[PBEsol] CdHfO3 (cadmium hafnium oxide) (space group R-3): enthalpy of formation = -2.53 eV/atom
[r2SCAN+rVV10] CsAuTiSe3 (cesium gold titanium selenide) (space group C2/m): E_above_hull = 29 meV/atom, cohesive energy per atom = 4.01 eV/atom, density = 5.47 g/cc, formation energy per atom including spin-orbit coupling = -1.065 eV/atom
[HSE06] AgIn3P2Se2 (space group P-4m2): calculated smallest direct band-gap energy Eg,dir = 0.94 eV, calculated band gap including spin-orbit coupling = 0.91 eV
[r2SCAN+rVV10] I4/mcm V5Si3(100)/Fm-3m Cu(111) interface: W_sep = 3.46 J/m^2, shortest interfacial contact distance = 2.32 Å, ΔΦ (film relative to the substrate) = -1.12 eV